DFT results

[revPBE+D3(BJ)] Ga-I, uniaxial [100] strain of +1%: electronic density of states near the Fermi level (within about 0.2 eV) = 0.217 states/eV per atom, mean Fermi velocity ⟨v_F⟩ = 7.963 10⁵ m/s, stress along the uniaxial loading direction (positive for tension) = 0.423 GPa